Simulation summary

formula, method, remark, Seebeck coefficient S at 300 K [μV K⁻¹]
amorphous W55Mo40N5, DFT-r2SCAN, a learned potential made the glass; some cells are partly ordered; not converged, 1.0
amorphous Zr62Si26Ti12, DFT-r2SCAN, a learned potential made the glass; not converged, 0.8
amorphous Cu50Mo50 (at.%), DFT-r2SCAN, a learned potential made the glass; the alloy has partly unmixed; some cells are partly ordered; not converged, 3.0